- tetragonal scandium vanadate (100) on tetragonal silver gallium telluride (101): r²SCAN+rVV10 ideal work of separation 0.28 J m⁻², shortest nearest-neighbor distance across the interface 1.96 Å, interface dipole potential step ΔV -0.16 eV
- tetragonal Ga₂AsP(100) [zincblende (110)] on tetragonal thorium tetrachloride (100): r²SCAN+rVV10 ideal work of separation 0.35 J m⁻², shortest nearest-neighbor distance across the interface 2.37 Å, interface dipole potential step ΔV -0.70 eV